Simulation summary

Compound; Space group; Case; Theory; Remark; Result; measured
C8H8Cu3Na2O16; P-1; -; r²SCAN+rVV10; -; magnetic moment 0.0 μB per atom; -
SnSi₇; No. 156; -; WC; -; electronic density of states near the Fermi level (within about 0.2 eV) 0.100 states/eV per atom; -
NiPt₂Cu; No. 166; -; r2SCAN; -; "N(EF) with SOC 0.69 per eV per atom; atomisation energy per atom including spin-orbit effects 4.81 eV/atom"; -
SrCu2P2; I4/mmm; -; r2SCAN; -; theoretical band-gap energy 0.0 eV; -
K2HfReO6; Fm-3m; -; vdW-DF-cx; -; "volumetric mass density 7.02 g/cm³; E_compound − E_competing phases -9 meV per atom; DOS at the Fermi level 0.22 per eV per atom"; -
Sr5CaAl2O8F2; Fmm2; Ca vacancy; r²SCAN with HSE06 band edges; -; emission linewidth at 300 K for electron capture by the -1 charge state 0.73 eV; -
SrSiN₂; No. 14; excess electron self-trapped as a small polaron; r2SCAN; -; "self-trapping energy 0.21 eV; level position below the CBM 0.92 eV; distortion energy E_dist 0.71 eV"; -
Sr₃In₂Sn₃; No. 63; -; r2SCAN; -; ΔHf -0.6 eV/atom; -
Pa₅Zn; No. 12; -; r2SCAN; -; theoretical band-gap energy 0.0 eV; -
MoTeO6; R-3; at 300 K; r2SCAN; -; "median mean free path Λ of thermal energy carriers 33 nm; median phonon group velocity (heat-carrying modes) 5.1 km s⁻¹; median relaxation time of heat-carrying phonons 6.4 ps"; -
double perovskite Ba₂ZnMoO₆; -; V_Mo, at the defect's most favorable μ limit; r²SCAN with HSE06 band edges; -; "E_form at the VBM (q = +3) 0.97 eV; E_form at the VBM (q = +1) 4.61 eV; E_form at the VBM (q = -1) 8.32 eV; E_form at the VBM (q = -2) 10.36 eV; E_form at the VBM (q = -3) 12.80 eV"; -
Ra₂Fe₂OSe₂F₂; No. 139; -; r2SCAN; -; "Vzz(Ra) -10.5 ×10²¹ V/m²; asymmetry parameter of the electric field gradient at Ra 0.02; Vzz(Fe) 10.8 ×10²¹ V/m²; asymmetry parameter of the electric field gradient at Fe 0.01; Vzz(O) -5.42 ×10²¹ V/m²; asymmetry parameter of the electric field gradient at O 0.05"; -
2H-WSe₂; -; -; PBEsol; -; ΔHf -0.6 eV/atom; formation enthalpy = -185.3 kJ/mol (298 K)
lead(II) oxide/zirconium triselenide vdW heterojunction; -; -; r²SCAN+rVV10; -; "interlayer binding energy 12.9 meV Å⁻²; vertical distance between the layers 3.66 angstrom; interfacial dipole shift -0.237 eV"; -
VCrFe₄Pt₁₈; No. 139; -2.4% biaxial (001) strain at constant perpendicular cell length; r2SCAN; not the ground state; "electronic density of states near the Fermi level (within about 0.4 eV) 0.781 states/eV per atom; DOS spin polarization near EF -3.53 %; largest local magnetic moment (spin contribution) 3.558 μB; E_strained − E_unstrained 31.29 meV per atom; average in-plane normal stress (+ tensile, − compressive) -15.26 GPa"; -
Mg₄ZnIn₅; No. 2; -; r2SCAN; -; "elastic constant C45 -1.0 GPa; elastic constant C46 -1.9 GPa; elastic constant C56 -3.2 GPa"; -